Co2Al2Cu (R3m)
functional: MACE-MPA-0 (machine-learned potential)
unit cell volume (hexagonal axes, Z = 3): 183.6 Å³
volume per atom: 12.24 Å³

monoclinic zirconium dioxide
functional: PET-OMat-S (machine-learned potential)
unit cell volume: 144.5 Å³
number of formula units Z: 4

Mg-Ni-Zn compound Mg4NiZn3 (P4/mmm, no. 123)
functional: r²SCAN
unit cell volume: 130.9 Å³
number of atoms in the cell: 8

cesium tantalum bromide Cs2TaBr6 (Fm-3m, no. 225)
functional: LDA
unit cell volume (36 atoms): 1108 Å³

In4P2BiSb (Cm, no. 8)
functional: GGA-PBE
unit cell volume (16 atoms): 513.4 Å³
volume per atom: 32.09 Å³

sodium hexachlorotitanate(III) (Na3TiCl6) (P21/c, no. 14)
functional: r²SCAN+U+rVV10
unit cell volume: 447.2 Å³
number of formula units Z: 2
volume per atom: 22.36 Å³

Na5GaF8 (Cmmm)
functional: r²SCAN
unit cell volume: 387.8 Å³
number of atoms in the cell: 28
volume per atom: 13.85 Å³

strontium palladium oxide Sr15Pd5O24 (C2, no. 5)
functional: r²SCAN
unit cell volume (Z = 2): 1280 Å³
volume per atom: 14.55 Å³